Within r2SCAN, CaTeO3 (calcium tellurite) (No. 14) is found to have a second-order elastic constant C46 of -2.5 GPa. Ti2MoAl (No. 225) was studied in r2SCAN, where its second-order elastic constant C11 equals 222 GPa, its second-order elastic constant C12 equals 126 GPa and its second-order elastic constant C44 equals 56.3 GPa. Mg3(TeO3)2Br2 (No. 12) was studied in r2SCAN+rVV10 (remark: elastically unstable), where its second-order elastic constant C46 equals -2.9 GPa. Within r2SCAN, Nb2MoGe6 (C222) is found to have a second-order elastic constant C11 of 302 GPa, a second-order elastic constant C12 of 70.4 GPa, a second-order elastic constant C13 of 79.5 GPa, a second-order elastic constant C22 of 289 GPa, a second-order elastic constant C23 of 89.4 GPa and a second-order elastic constant C33 of 398 GPa. Within r2SCAN, KBe2B3O7 (No. 15) is found to have a second-order elastic constant C46 of -3.6 GPa. NbRhB3 (No. 63) was studied in r2SCAN, where its second-order elastic constant C11 equals 497 GPa, its second-order elastic constant C12 equals 186 GPa, its second-order elastic constant C13 equals 198 GPa, its second-order elastic constant C22 equals 602 GPa, its second-order elastic constant C23 equals 173 GPa and its second-order elastic constant C33 equals 531 GPa. Within r2SCAN, Zr13S24 (No. 2) is found to have a second-order elastic constant C24 of 19.9 GPa, a second-order elastic constant C25 of -2.8 GPa, a second-order elastic constant C26 of -19.7 GPa, a second-order elastic constant C34 of 16.8 GPa, a second-order elastic constant C35 of 23.9 GPa and a second-order elastic constant C36 of 2.3 GPa. Within r2SCAN, TiTa3Nb2 (No. 65) is found to have a second-order elastic constant C44 of 42.9 GPa, a second-order elastic constant C55 of 44.4 GPa and a second-order elastic constant C66 of 41.3 GPa. VMn4Ga (No. 12) was studied in r2SCAN, where its second-order elastic constant C11 equals 140 GPa, its second-order elastic constant C12 equals 76.7 GPa, its second-order elastic constant C13 equals 44.7 GPa, its second-order elastic constant C22 equals 130 GPa, its second-order elastic constant C23 equals 69.7 GPa and its second-order elastic constant C33 equals 164 GPa. Within r2SCAN+rVV10, C12H34Gd2N2O26P4 (No. 2) is found to have a second-order elastic constant C24 of -4.8 GPa, a second-order elastic constant C25 of 0.4 GPa, a second-order elastic constant C26 of -7.2 GPa, a second-order elastic constant C34 of 5.3 GPa, a second-order elastic constant C35 of 7.5 GPa and a second-order elastic constant C36 of 1.1 GPa. C4H7N5O (No. 2) was studied in r2SCAN+rVV10, where its second-order elastic constant C45 equals -3.5 GPa, its second-order elastic constant C46 equals 5.8 GPa and its second-order elastic constant C56 equals 2.0 GPa. Mg6Rh5Zn (No. 71) was studied in r2SCAN, where its second-order elastic constant C11 equals 206 GPa, its second-order elastic constant C12 equals 91.2 GPa, its second-order elastic constant C13 equals 54.5 GPa, its second-order elastic constant C22 equals 151 GPa, its second-order elastic constant C23 equals 96.9 GPa and its second-order elastic constant C33 equals 202 GPa. β-LiUO2(AsO4) (No. 2) was studied in r2SCAN, where its second-order elastic constant C11 equals 68.8 GPa, its second-order elastic constant C12 equals 27.4 GPa, its second-order elastic constant C13 equals 48.3 GPa, its second-order elastic constant C22 equals 63.9 GPa, its second-order elastic constant C23 equals 53.8 GPa and its second-order elastic constant C33 equals 115 GPa. Within r2SCAN, ZnGa8Al2 (No. 12) is found to have a second-order elastic constant C11 of 76.1 GPa, a second-order elastic constant C12 of 53.6 GPa, a second-order elastic constant C13 of 54.8 GPa, a second-order elastic constant C22 of 70.5 GPa, a second-order elastic constant C23 of 53.4 GPa and a second-order elastic constant C33 of 90.6 GPa. La2YZnS5 (No. 36) was studied in r2SCAN, where its second-order elastic constant C11 equals 148 GPa, its second-order elastic constant C12 equals 47.6 GPa, its second-order elastic constant C13 equals 59.3 GPa, its second-order elastic constant C22 equals 106 GPa, its second-order elastic constant C23 equals 52.9 GPa and its second-order elastic constant C33 equals 100 GPa. Pd5Cu2Au5 (No. 12) was studied in r2SCAN, where its second-order elastic constant C46 equals -0.4 GPa. Within r2SCAN, Ti8MoBi2 (No. 12) is found to have a second-order elastic constant C46 of 3.8 GPa. Ba2HfS4 (No. 11) was studied in r2SCAN+rVV10, where its second-order elastic constant C46 equals -6.4 GPa. Within r2SCAN+rVV10, Ag3In2GaSe6 (C2) is found to have a second-order elastic constant C44 of 15.8 GPa, a second-order elastic constant C55 of 9.0 GPa, a second-order elastic constant C66 of 16.6 GPa, a second-order elastic constant C15 of 0.0 GPa, a second-order elastic constant C25 of 0.0 GPa and a second-order elastic constant C35 of -0.1 GPa. CrPd4Ag (No. 47) was studied in r2SCAN, where its second-order elastic constant C11 equals 236 GPa, its second-order elastic constant C12 equals 133 GPa, its second-order elastic constant C13 equals 92.6 GPa, its second-order elastic constant C22 equals 196 GPa, its second-order elastic constant C23 equals 139 GPa and its second-order elastic constant C33 equals 237 GPa. Within r2SCAN, monoclinic barium magnesium disilicate is found to have a second-order elastic constant C44 of 31.3 GPa, a second-order elastic constant C55 of 42.2 GPa, a second-order elastic constant C66 of 30.4 GPa, a second-order elastic constant C15 of -19.4 GPa, a second-order elastic constant C25 of 5.8 GPa and a second-order elastic constant C35 of -12.5 GPa. Within r2SCAN, LaPdPtGe2 (No. 129) is found to have a second-order elastic constant C11 of 202 GPa, a second-order elastic constant C12 of 70.5 GPa, a second-order elastic constant C13 of 108 GPa, a second-order elastic constant C33 of 178 GPa, a second-order elastic constant C44 of 52.2 GPa and a second-order elastic constant C66 of 30.6 GPa. Within r2SCAN, SrNi2GeN (No. 63) is found to have a second-order elastic constant C11 of 167 GPa, a second-order elastic constant C12 of 61.5 GPa, a second-order elastic constant C13 of 95.0 GPa, a second-order elastic constant C22 of 216 GPa, a second-order elastic constant C23 of 60.0 GPa and a second-order elastic constant C33 of 197 GPa. Ag2TaV2S6 (P-1) was studied in r2SCAN, where its second-order elastic constant C11 equals 121 GPa, its second-order elastic constant C12 equals 34.0 GPa, its second-order elastic constant C13 equals 44.6 GPa, its second-order elastic constant C22 equals 99.6 GPa, its second-order elastic constant C23 equals 43.8 GPa and its second-order elastic constant C33 equals 111 GPa. Ag2Cr2O7 (silver dichromate) (No. 2) was studied in r2SCAN, where its second-order elastic constant C44 equals 18.2 GPa, its second-order elastic constant C55 equals 18.2 GPa, its second-order elastic constant C66 equals 19.6 GPa, its second-order elastic constant C14 equals 7.2 GPa, its second-order elastic constant C15 equals 7.2 GPa and its second-order elastic constant C16 equals -13.9 GPa. V12IrGe3 (No. 47) was studied in r2SCAN, where its second-order elastic constant C44 equals 78.9 GPa, its second-order elastic constant C55 equals 91.3 GPa and its second-order elastic constant C66 equals 81.0 GPa. TaCoNiRu (No. 47) was studied in r2SCAN, where its second-order elastic constant C44 equals 155 GPa, its second-order elastic constant C55 equals 173 GPa and its second-order elastic constant C66 equals 158 GPa. FeRu3Al4 (No. 139) was studied in r2SCAN, where its second-order elastic constant C11 equals 370 GPa, its second-order elastic constant C12 equals 79.6 GPa, its second-order elastic constant C13 equals 129 GPa, its second-order elastic constant C33 equals 338 GPa, its second-order elastic constant C44 equals 101 GPa and its second-order elastic constant C66 equals 92.2 GPa. Within r2SCAN, CdO (cadmium oxide) (No. 176) is found to have a second-order elastic constant C11 of 95.2 GPa, a second-order elastic constant C12 of 67.1 GPa, a second-order elastic constant C13 of 80.1 GPa, a second-order elastic constant C33 of 114 GPa and a second-order elastic constant C44 of 10.4 GPa. KV(SO4)2 (No. 148) was studied in r2SCAN+U, where its second-order elastic constant C15 equals 2.4 GPa. Within r2SCAN+U, Bi2FeSnO6 (No. 14) is found to have a second-order elastic constant C46 of 4.5 GPa. Within r2SCAN+U, Y2NiGeO6 (No. 14) is found to have a second-order elastic constant C46 of -1.2 GPa.